Computed values

When CaBe2Ge2-type UCo2P2 is calculated with DFT (r2SCAN), the hull distance is 0.0 meV per atom, the E_coh is 5.23 eV atom⁻¹, the DOS at EF is 0.43 per eV per atom, the γ_band is 5.00 mJ/(mol K²), the density is 9.97 g/cc and the formation enthalpy with spin-orbit coupling is -0.900 eV atom⁻¹.
When YB12 (Fm-3m) is calculated with DFT (r2SCAN), the hull distance is 0.0 meV per atom, the E_coh is 6.30 eV atom⁻¹, the DOS at EF is 0.07 per eV per atom, the γ_band is 2.2 mJ/(mol K²) and the density is 3.46 g/cc. When YB12 (Fm-3m) is measured, the density is 3.43 g/cm³ (X-ray density).
We ran r2SCAN+rVV10 on Ag2MnTe3 (C2/c) and found that its hull distance is 62 meV per atom, its E_coh is 3.07 eV atom⁻¹, its DOS at EF is 0.30 per eV per atom, its γ_band is 4.32 mJ/(mol K²), its density is 7.16 g/cc and its formation enthalpy with spin-orbit coupling is -0.180 eV atom⁻¹.
We ran r2SCAN+rVV10 on AmOAt (P4/nmm) and found that its hull distance is 0.0 meV per atom, its DOS at EF is 0.34 per eV per atom, its γ_band is 2.43 mJ/(mol K²), its density is 10.01 g/cc and its formation enthalpy with spin-orbit coupling is -2.453 eV atom⁻¹.
When Ho11In6Si4 (I4/mmm) is calculated with DFT (r2SCAN), the hull distance is 0.0 meV per atom, the DOS at EF is 0.45 per eV per atom, the γ_band is 22.1 mJ/(mol K²) and the density is 8.34 g/cc.
When Sc2Ni4GaSi3 (P-4m2) is calculated with DFT (r2SCAN), the hull distance is 22 meV per atom, the E_coh is 5.10 eV atom⁻¹, the DOS at EF is 0.56 per eV per atom, the γ_band is 13.2 mJ/(mol K²) and the density is 5.71 g/cc.
We ran DFT (r2SCAN) on TaWMo (I4mm) and found that its hull distance is 7 meV per atom, its E_coh is 7.34 eV atom⁻¹, its DOS at EF is 0.36 per eV per atom, its γ_band is 2.52 mJ/(mol K²), its density is 15.56 g/cc and its formation enthalpy with spin-orbit coupling is -0.153 eV atom⁻¹.
We ran DFT (r2SCAN) on TiPtAuAl (F-43m) and found that its hull distance is 105 meV per atom, its E_coh is 5.07 eV atom⁻¹, its DOS at EF is 0.60 per eV per atom, its γ_band is 5.68 mJ/(mol K²), its density is 12.26 g/cc and its formation enthalpy with spin-orbit coupling is -0.733 eV atom⁻¹.
We ran DFT (r2SCAN) on BaAgAu2 (R-3m) and found that its hull distance is 62 meV per atom, its E_coh is 3.49 eV atom⁻¹, its DOS at EF is 0.22 per eV per atom, its γ_band is 2.04 mJ/(mol K²), its density is 10.03 g/cc and its formation enthalpy with spin-orbit coupling is -0.536 eV atom⁻¹.
When Ta2VS6 (C2/m) is calculated with r2SCAN+rVV10, the hull distance is 0.0 meV per atom, the E_coh is 5.64 eV atom⁻¹, the DOS at EF is 0.28 per eV per atom, the γ_band is 5.94 mJ/(mol K²), the density is 5.57 g/cc and the formation enthalpy with spin-orbit coupling is -1.186 eV atom⁻¹.
We ran DFT (r2SCAN) on Mg6GaBi (Amm2) and found that its hull distance is 130 meV per atom, its E_coh is 1.96 eV atom⁻¹, its DOS at EF is 0.30 per eV per atom, its γ_band is 5.68 mJ/(mol K²), its density is 3.90 g/cc and its formation enthalpy with spin-orbit coupling is -0.021 eV atom⁻¹.
We ran DFT (r2SCAN) on Sc3FeAg (P21/m) and found that its hull distance is 84 meV per atom, its E_coh is 4.01 eV atom⁻¹, its DOS at EF is 0.67 per eV per atom, its γ_band is 7.90 mJ/(mol K²) and its density is 4.86 g/cc.
When Ba2Pd6PtSb (C2/m) is calculated with DFT (r2SCAN), the hull distance is 51 meV per atom, the E_coh is 4.26 eV atom⁻¹, the DOS at EF is 0.40 per eV per atom, the γ_band is 9.4 mJ/(mol K²), the density is 8.95 g/cc and the formation enthalpy with spin-orbit coupling is -0.557 eV atom⁻¹.
When Ca4Au9Al13 (P-6m2) is calculated with DFT (r2SCAN), the hull distance is 0.0 meV per atom, the E_coh is 3.94 eV atom⁻¹, the DOS at EF is 0.34 per eV per atom, the γ_band is 20.5 mJ/(mol K²), the density is 7.65 g/cc and the formation enthalpy with spin-orbit coupling is -0.674 eV atom⁻¹.
When Hf3ZrRh2 (P4/mmm) is calculated with DFT (r2SCAN), the hull distance is 29 meV per atom, the E_coh is 6.55 eV atom⁻¹, the DOS at EF is 0.69 per eV per atom, the γ_band is 9.78 mJ/(mol K²), the density is 12.18 g/cc and the formation enthalpy with spin-orbit coupling is -0.616 eV atom⁻¹.
We ran DFT (r2SCAN) on HfNbSi (P4/nmm) and found that its hull distance is 31 meV per atom, its E_coh is 6.56 eV atom⁻¹, its DOS at EF is 0.40 per eV per atom, its γ_band is 2.79 mJ/(mol K²), its density is 9.35 g/cc and its formation enthalpy with spin-orbit coupling is -0.740 eV atom⁻¹.
We ran DFT (r2SCAN) on PtIn3 (Pnma) and found that its hull distance is 72 meV per atom, its E_coh is 3.61 eV atom⁻¹, its DOS at EF is 0.28 per eV per atom, its γ_band is 2.64 mJ/(mol K²), its density is 10.38 g/cc and its formation enthalpy with spin-orbit coupling is -0.374 eV atom⁻¹.
We ran DFT (r2SCAN) on CaPd4ZnGa2 (R-3m) and found that its hull distance is 108 meV per atom, its E_coh is 3.86 eV atom⁻¹, its DOS at EF is 0.36 per eV per atom, its γ_band is 6.72 mJ/(mol K²) and its density is 8.28 g/cc.
When Hf2CuSi4 (Cmcm) is calculated with DFT (r2SCAN), the hull distance is 3 meV per atom, the E_coh is 5.56 eV atom⁻¹, the DOS at EF is 0.25 per eV per atom, the γ_band is 4.13 mJ/(mol K²), the density is 8.15 g/cc and the formation enthalpy with spin-orbit coupling is -0.520 eV atom⁻¹.
When SrMg2Au2 (P4/mmm) is calculated with DFT (r2SCAN), the hull distance is 59 meV per atom, the E_coh is 3.02 eV atom⁻¹, the DOS at EF is 0.52 per eV per atom, the γ_band is 6.15 mJ/(mol K²), the density is 7.42 g/cc and the formation enthalpy with spin-orbit coupling is -0.615 eV atom⁻¹.
When NiCu3Al4 (P4/mmm) is calculated with DFT (r2SCAN), the hull distance is 47 meV per atom, the E_coh is 4.16 eV atom⁻¹, the DOS at EF is 0.21 per eV per atom, the γ_band is 4.00 mJ/(mol K²) and the density is 5.90 g/cc.
We ran DFT (r2SCAN) on Y2ZrInC (P4/mmm) and found that its hull distance is 87 meV per atom, its E_coh is 5.42 eV atom⁻¹, its DOS at EF is 0.41 per eV per atom, its γ_band is 4.85 mJ/(mol K²) and its density is 5.97 g/cc.
When CrRh8Pt2 (C2/m) is calculated with DFT (r2SCAN), the hull distance is 33 meV per atom, the E_coh is 5.39 eV atom⁻¹, the DOS at EF is 1.09 per eV per atom, the γ_band is 28.2 mJ/(mol K²), the density is 13.71 g/cc and the formation enthalpy with spin-orbit coupling is -0.080 eV atom⁻¹.
We ran DFT (r2SCAN) on URhSn (P-62m) and found that its hull distance is 0.0 meV per atom, its E_coh is 5.37 eV atom⁻¹, its DOS at EF is 0.83 per eV per atom, its γ_band is 5.85 mJ/(mol K²), its density is 11.89 g/cc and its formation enthalpy with spin-orbit coupling is -0.658 eV atom⁻¹.